First-principles data

GW (G0W0@r2SCAN) run on Sr2Ta2O7 (Cmcm) finished: calculated band gap = 5.07 eV; vs measured: band gap 4.6 eV (powder)
HSE06 run on RbMnZrS₃ (Cmcm, No. 63) finished: calculated band gap = 0.00 eV
r2SCAN+rVV10 run on Pb₃GeTe₄ (P4/mmm, No. 123) finished: calculated band gap = 0.74 eV
DD-r2SCANH run on CsRb₂TaS₂Se₂ (Fmm2, No. 42) finished: calculated band gap = 4.41 eV